Calculations on perovskite calcium zirconium sulfide with r²SCAN yield a hole eff. mass (b direction) of 0.26 mₑ, a hole effective mass along the c axis of 0.86 mₑ and an a-axis hole mass m$_h$,a of 1.4 mₑ. With r²SCAN, we obtain for CaAcReO6 in P312 a basal-plane hole effective mass of 2.4 mₑ and a hole effective mass along the c axis of 2.1 mₑ. Calculations on C$_4$H$_8$N$_2$O$_5$ in Pnma with r²SCAN+rVV10 yield a hole effective mass along the c axis of 5.2 mₑ and an a-axis hole mass m$_h$,a of 13 mₑ. Calculations on Sn$_2$GeF$_8$ in C2/m with r²SCAN+rVV10 yield a hole eff. mass (b direction) of 2.1 mₑ, an effective mass of holes at 27° to the ab-plane normal of 2.6 mₑ and an effective mass of holes at an angle of 2° to [10$\bar{1}$] of 8.2 mₑ.